Zr₃Ni₄Bi₂Sb₂ (space group I-42m); r2SCAN meta-GGA; bulk elastic modulus 111 GPa
LaNiIrGe₂ (space group P4/nmm); r2SCAN meta-GGA; density of states at the Fermi level with spin-orbit coupling 0.36 per eV per atom
In3HfO6 (space group R-3); r2SCAN, for the best-conducting or the mean polarisation; Epl of the lowest plasmon mode (best-conducting or average polarization) 1.64 eV
Ta₅W₂ (space group C2/m), -1.5% (001) biaxial strain, out-of-plane dimension fixed; HSE06 hybrid DFT; electronic density of states near the Fermi level (within about 0.2 eV) 0.696 states/eV per atom; energy relative to the unstrained structure 13.61 meV/atom; direction-averaged in-plane stress σip (positive for tension) -8.635 GPa
CrIrO₄ (space group I4₁md); r2SCAN+U; formation energy per atom -1.59 eV atom⁻¹
amorphous Fe₆₅Co₁₇Nb₁₃Zr₅ alloy; r2SCAN meta-GGA (remark: a learned potential made the glass; some cells are partly ordered); specific heat capacity in the harmonic approximation at 500 K 0.386 kJ/(kg K); specific heat capacity in the harmonic approximation at 600 K 0.389 kJ/(kg K)
SrCa₃Te₂S₂ (space group Cmmm); WC; orientationally averaged effective hole mass (harmonic average) 0.373 m_e
CaRhAl₄ (space group Pmma); r2SCAN meta-GGA; elastic constant C44 72.5 GPa; elastic constant C55 47.9 GPa; elastic constant C66 80.5 GPa
a-(Ta₂O₅)₀.₅₂(Ga₂O₃)₀.₃₅(Nb₂O₅)₀.₁₃; r2SCAN+rVV10 (remark: a learned potential made the glass); minimum thermal conductivity at 300 K (Cahill-Pohl model) 0.77 W m-1 K-1; high-temperature minimum thermal conductivity (Cahill model) 0.83 W m-1 K-1; longitudinal speed of sound 4.13 km/s; transverse sound velocity vt 2.24 km/s
SrPdH₆ (space group R-3m), -2.25% uniaxial strain parallel to [0001]; revPBE0; calculated band gap 3.48 eV
Zr3TiGe4O12 (space group Pm), (100) surface; r2SCAN meta-GGA; E_surf 0.54 J m⁻²
CdGeN₂ (space group I-42d); r2SCAN meta-GGA; average electron effective mass 0.14 m_e
Sn₂O(CN₂) (space group Pccn); r2SCAN meta-GGA; conduction-band Fröhlich electron–phonon coupling constant 2.08; Eb (electron polaron) 77 meV; effective mass of the electron polaron 0.71 m_e; hole Fröhlich coupling constant 2.39; hole polaron binding energy 89 meV; polaron mass for holes 1.0 m_e
stillwellite-type BaBAsO₅; r2SCAN meta-GGA (remark: signs depend on the cell's orientation); second harmonic generation (SHG) coefficient d11 0.07 pm/V
Sr₂Pd₅Sn₄ (space group Fmmm); r2SCAN meta-GGA; Sr 4d partial density of states at the Fermi level per eV per Sr atom 0.54; Pd 4d partial density of states at the Fermi level per eV per Pd atom 0.32; Sn 5s partial density of states at the Fermi level per eV per Sn atom 0.074; Sn 5p partial density of states at the Fermi level per eV per Sn atom 0.65
B₄P₂AsSb (space group R3m); GFN1-xTB (tight binding); average electron effective mass 0.40 m_e